DFT results

| Formula | Symmetry | Case | Functional | Remark | Result |
|---|---|---|---|---|---|
| orthorhombic BaLaAgSeS2 | Cmcm | - | r2SCAN+rVV10 and r2SCAN | - | Fröhlich coupling constant α for electrons 2.45; electron polaron binding energy E_p 64 meV; polaron-renormalized electron effective mass 1.6 m_0; Fröhlich α (holes) 2.23; stabilisation energy of the hole polaron 58 meV; polaron mass for holes 1.2 m_0 |
| orthorhombic SrCaGaSi | Amm2 | - | r²SCAN | - | average imaginary part of the interband relative permittivity (800–2500 nm) 7.9 |
| cubic CrMn2Pt | Fm-3m | - | PBEsol | doubtful | C12 130.0 GPa; C44 106.0 GPa; maximum spin magnetic moment on a single atom 3.296 μB; VRH Poisson's ratio 0.338 |
| Cu2ZnSnSe4 | I-42m | Li on Zn's site, in the growth that favours it most | r2SCAN with HSE06 band edges | - | E_f(q = 0, E_F = E_VBM) 0.58 eV; E_f(q = -1, E_F = E_VBM) 0.63 eV |